First-principles data

We ran DFT-PBEsol on LuAu3 in Pmmn and found that its unit-cell volume is 147.9 Å³, its number of atoms in the cell is 8 and its volume per atom is 18.49 Å³.
We ran DFT (LDA) on In3Sb in Pmm2, orthorhombic and found that its unit-cell volume is 101.4 Å³ and its number of atoms in the cell is 4.
We ran PET-MAD-S 1.6 (machine-learned potential) on brizziite (NaSbO3) and found that its unit-cell volume (hexagonal axes) is 389.2 Å³ and its number of formula units Z is 6.
When ordered In0.5Al1.5O3 in Cm, monoclinic is calculated with DFT-PBE, the unit-cell volume is 214.0 Å³ and the number of atoms in the cell is 20.
We ran DFT-PBEsol on MgCu2-type Ni2Y and found that its unit-cell volume (24 atoms) is 352.8 Å³.
We ran DFT-r2SCAN on Mg2InVO6 in R3 and found that its unit-cell volume (hexagonal axes, Z = 3) is 319.4 Å³.
When ZnRbF3 in P63/mmc, hexagonal is calculated with DFT-r2SCAN, the unit-cell volume (Z = 2) is 160.8 Å³ and the volume per atom is 16.08 Å³.
When Hg4TeSe3 in P-43m, cubic is calculated with DFT-PBE, the unit-cell volume is 257.3 Å³ and the number of formula units Z is 1.
We ran SevenNet-l3i5 (machine-learned potential) on Fe in I4/mmm (remark: doubtful) and found that its unit-cell volume is 21.32 Å³ and its number of atoms in the cell is 2.
We ran HISS+SOC on ordered HgS0.25Te0.75 in Amm2, orthorhombic and found that its unit-cell volume is 510.5 Å³ and its number of atoms in the cell is 16.
We ran r2SCAN+rVV10 on TaHSe2 in R3m, rhombohedral and found that its unit-cell volume (hexagonal axes) is 203.8 Å³ and its number of atoms in the cell is 12.
When LuYSiGeO7 in P1, triclinic is calculated with DFT-r2SCAN, the unit-cell volume (11 atoms) is 146.7 Å³.
We ran DFT-r2SCAN on GaIn2Sb3 in Imm2, orthorhombic and found that its unit-cell volume is 396.0 Å³ and its number of atoms in the cell is 12.
We ran DFT-PBEsol on TiN in P63/mmc, hexagonal and found that its unit-cell volume (Z = 4) is 76.79 Å³.
When Al2AuPd8 in Immm, orthorhombic is calculated with DFT-r2SCAN, the unit-cell volume is 335.1 Å³ and the number of atoms in the cell is 22.
We ran DFT-r2SCAN on In2SrAs2 in P63/mmc, hexagonal and found that its unit-cell volume is 285.1 Å³, its number of atoms in the cell is 10 and its volume per atom is 28.51 Å³.
We ran DFT-r2SCAN on KAcN2H2 in R-3m and found that its unit-cell volume (hexagonal axes, Z = 3) is 282.1 Å³ and its volume per atom is 15.67 Å³.
When HgPb3Se4 in P4/mmm, tetragonal is calculated with GFN1-xTB (tight binding), the unit-cell volume (8 atoms) is 203.6 Å³ and the volume per atom is 25.45 Å³.
When ZrFeO3 in R3c, rhombohedral is calculated with SevenNet-0 (machine-learned potential), the unit-cell volume (hexagonal axes, 30 atoms) is 369.8 Å³ and the volume per atom is 12.33 Å³.
When K2Li2HfSe4 in C2/m is calculated with DFT-r2SCAN, the unit-cell volume (Z = 2) is 436.0 Å³.
When γ-PbCsI3 is calculated with DFT-PBE, the unit-cell volume is 960.9 Å³ and the number of formula units Z is 4.
We ran DFT-PBEsol on K2PbGeO4 in C2 and found that its unit-cell volume (16 atoms) is 278.6 Å³.
We ran MACE-MPA-0 (machine-learned potential) on Ta2VFe in Fm-3m and found that its unit-cell volume is 241.4 Å³, its number of atoms in the cell is 16 and its volume per atom is 15.08 Å³.
We ran DFT-r2SCAN on NiTi2As2 in P63/mmc, hexagonal and found that its unit-cell volume is 153.2 Å³ and its number of atoms in the cell is 10.
When HfFeMnGe2 in I-4m2, tetragonal is calculated with DFT-HSE06 (remark: doubtful), the unit-cell volume is 159.9 Å³ and the number of formula units Z is 2.
We ran HSE06+D3 on CdNa2SiSe4 in I-4, tetragonal and found that its unit-cell volume is 413.3 Å³, its number of atoms in the cell is 16 and its volume per atom is 25.83 Å³.
We ran HSEsol on Pb11Cs12GeBr24Cl12 in Cm, monoclinic and found that its unit-cell volume is 4307 Å³, its number of atoms in the cell is 120 and its volume per atom is 35.89 Å³.
When NbTaNa2O6 in R3, rhombohedral is calculated with DFT-PBE, the unit-cell volume (hexagonal axes) is 368.0 Å³ and the number of formula units Z is 3.
When Al7Co5 in Amm2, orthorhombic is calculated with DFT-PBEsol, the unit-cell volume (Z = 2) is 299.8 Å³.
We ran HSEsol on TiZnLa2O6 in P21/c, monoclinic and found that its unit-cell volume is 240.0 Å³ and its number of atoms in the cell is 20.
When Co4SiGe in P4/mmm is calculated with DFT-PBEsol, the unit-cell volume is 73.60 Å³ and the number of formula units Z is 1.
We ran rigid-ion Morse (force field) on Sc2MgGeO6 in P-3m1, trigonal and found that its unit-cell volume (10 atoms) is 123.4 Å³ and its volume per atom is 12.34 Å³.